Computed values

Crystal & System & Method & Density of states mass of all valleys at 300 K [m_e] & Effective density of states at 300 K [×10¹⁹ per cm³] & Modelled Seebeck coefficient at 1e18 per cm3 at 300 K [μV/K] & Modelled highest power factor at 300 K [μW/(cm K²)] & Electronic permittivity & Static permittivity \\
\hline
cuprite Cu$_{2}$O & mobile holes (h⁺) & PBEsol on HSE06 bands with spin–orbit coupling & 0.83 & 1.9 & 460 & 32 & 7.20 & 8.1 \\